r2SCAN gives F1 K1 O4 S1 Zn1 in C2/c, monoclinic a density of 3.50 g/cm³, a decomposition energy (negative if stable) of 30 meV/atom and an E_coh of 4.14 eV atom⁻¹. r2SCAN gives ordered In0.25Ga0.5Al0.25P in Pmm2, orthorhombic a density of 3.892 g/cm³, an average distance from each atom to its closest neighbor of 2.386 angstrom, a lattice parameter along the a axis of 3.931 angstrom, a b-axis length of 7.871 angstrom, a lattice constant c of 5.586 angstrom and an average distance from P to its 4 nearest neighbors of 2.414 angstrom. r2SCAN gives Nd1 Tb1 in P6_3/mmc, hexagonal a density of 7.46 g/cm³ and an electronic DOS g(EF) of 1.17 per eV per atom. r2SCAN predicts that Al1 O4 Ta1 in C2/m, monoclinic has a density of 6.41 g/cm³, a decomposition energy (negative if stable) of 10 meV/atom and an E_coh of 7.00 eV atom⁻¹. When Al1 O4 Ta1 (alumotantite, Pbcn) is measured, the density is 7.47 g/cm³. HSE06 gives ordered NaSe0.25S0.75 in P3m1, trigonal a density of 2.396 g/cm³, an average distance from each atom to its closest neighbor of 2.564 angstrom, a lattice parameter along the a axis of 4.532 angstrom, a lattice constant c of 10.41 angstrom, an average nearest-neighbor distance for selenium atoms of 2.289 angstrom and an average nearest-neighbor distance for sulfur atoms of 2.192 angstrom. r2SCAN gives Ca1 Cu3 O12 Rh4 in Im-3, cubic a density of 6.87 g/cm³. r2SCAN predicts that Al2 B3 Lu3 O12 in Ia-3d, cubic has a density of 7.42 g/cm³, a decomposition energy (negative if stable) of 101 meV/atom and an E_coh of 6.87 eV atom⁻¹. r2SCAN+rVV10 gives amorphous (HfO2)0.895(Al2O3)0.105 (remark: a learned potential made the glass) a density of 8.68 g/cm³. r2SCAN predicts that Fe67Co6B27 glass (at.%) (remark: a learned potential made the glass) has a density of 7.295 g/cm³, an average number of nearest neighbors per atom of 12.1, an average bond length of 2.429 angstrom and a formation energy of -0.0168 eV atom⁻¹. r2SCAN predicts that Lu1 Os1 Pd1 in P6_3/mmc, hexagonal has a density of 15.13 g/cm³, a decomposition energy (negative if stable) of 385 meV/atom, an E_coh of 5.81 eV atom⁻¹ and an electronic DOS g(EF) of 0.66 per eV per atom. r2SCAN gives Au3 Nb1 Zn2 in P4/mmm, tetragonal a density of 13.85 g/cm³, an average distance from each atom to its closest neighbor of 2.772 angstrom, a lattice parameter along the a axis of 2.969 angstrom, a lattice constant c of 11.08 angstrom and a mean bond length between the Au site and its 12 nearest neighbours of 2.854 angstrom. r2SCAN gives C2 Ta3 W4 in I4/mmm, tetragonal a density of 16.96 g/cm³, a decomposition energy (negative if stable) of 105 meV/atom, an E_coh of 8.18 eV atom⁻¹ and an electronic DOS g(EF) of 0.54 per eV per atom.